Calculated properties

* disodium diselenide (space group P-1, #2): r2SCAN unit cell volume 111.4 Å³, number of atoms in the cell 4
* Sr2TiGeN4 (space group P4mm): HSE06 unit cell volume (8 atoms) 113.2 Å³
* stannic selenide (space group Fd-3m, #227): LDA cell volume (Z = 16) 1224 Å³, volume per atom 25.49 Å³
* Pb2SSe (space group R-3m, #166): PET-MAD-S 1.6 (machine-learned potential) unit cell volume (hexagonal axes) 337.5 Å³, number of formula units Z 3